DFT results

Ba2LuAg5S6 [C2/m] was studied in r2SCAN+SOC, where its magnitude of the valence-band spin splitting equals 0.00 meV, its spin-splitting coefficient αVB equals 0.00 eV Å, its spin splitting of the conduction band equals 0.00 meV and its spin-splitting strength α in the conduction band equals 0.00 eV Å.

Within r2SCAN+rVV10, the (100) surface of In1 La4 Te3 [I4/mmm] is found to have a work function of 3.1 eV.